DFT results

HgCdO₂(100)/Ca₃PN(110) | r2SCAN+rVV10 | work per unit area to separate the interface into two free surfaces: 1.18 J m-2 | minimum atom–atom distance between film and substrate: 2.25 Å